Computed values

CsLaZr2O6 in Amm2
functional: r2SCAN
unit cell volume (Z = 2): 293.5 Å³

CrRu2MgZn in Pmmn
functional: HSEsol
unit cell volume (Z = 4): 273.2 Å³

SrCaNb2O6 in P4/mmm
functional: MACE-MPA-0 (machine-learned potential)
unit cell volume: 133.7 Å³
number of formula units Z: 1
volume per atom: 13.37 Å³

Nb4VMo in P-3m1
functional: optB86b-vdW
unit cell volume: 99.60 Å³
number of atoms in the cell: 6

CuPt-ordered InGaSb2 in R3m
functional: PBEsol
unit-cell volume (hexagonal axes): 379.2 Å³
number of atoms in the cell: 12

SrHSeI in P63mc
functional: r2SCAN+rVV10
volume of the unit cell: 250.4 Å³
number of atoms in the cell: 8

NaLi2Bi in R3m
functional: SG4
unit cell volume (hexagonal axes, 12 atoms): 303.7 Å³

Ir4CuAl5 in P4/mmm
functional: r2SCAN
unit-cell volume (Z = 1): 133.1 Å³
volume per atom: 13.31 Å³

Na3Ca2PaSe6 in C2/m
functional: r2SCAN+rVV10
cell volume V: 615.6 Å³
number of atoms in the cell: 24

La2AgGa in Fm-3m
functional: SG4
conventional cell volume (Z = 4): 419.0 Å³
volume per atom: 26.19 Å³

TlInS2-II
functional: MACE-MPA-0 (machine-learned potential)
unit-cell volume (hexagonal axes, 12 atoms): 297.6 Å³

Mg3CaO4 in Pmmm
functional: PBEsol
conventional cell volume: 84.05 Å³
number of formula units Z: 1

LaFAt2 in R3m
functional: LDA
volume of the conventional unit cell (hexagonal axes): 376.1 Å³
number of formula units Z: 3

CmPt2 in Fd-3m
functional: HSE06
unit cell volume: 457.4 Å³
number of atoms in the cell: 24

Ca2NiMnO6 in R3
functional: r2SCAN+U
unit cell volume (hexagonal axes): 340.8 Å³
number of atoms in the cell: 30
volume per atom: 11.36 Å³

BaMoO4 in I41/amd
functional: r2SCAN+rVV10
cell volume V (Z = 4): 451.6 Å³

LaFe5P3 in Cmcm
functional: PBEsol
conventional cell volume (Z = 4): 471.2 Å³

Cu3CeBi2 in P-3m1
functional: LDA
volume of the conventional unit cell (6 atoms): 119.0 Å³

SrBi2HfO6 in R3
functional: PBEsol
volume of the unit cell (hexagonal axes, Z = 3): 461.8 Å³
volume per atom: 15.39 Å³

CoNi2Zn in P4/mmm
functional: MS-B86bl
cell volume V: 44.49 Å³
number of formula units Z: 1

Ga3Al2Sb5 in I-4m2
functional: PBE
volume of the unit cell: 602.7 Å³
number of formula units Z: 2

cubic CaSnO3
functional: PET-MAD-S 1.6 (machine-learned potential)
conventional cell volume (5 atoms): 64.90 Å³
volume per atom: 12.98 Å³

Ca2Al2S5 in Ima2
functional: HSE06
unit-cell volume: 760.5 Å³
number of atoms in the cell: 36

RbCaH2F in P4/mmm
functional: CAM-B3LYP
unit cell volume (Z = 1): 90.99 Å³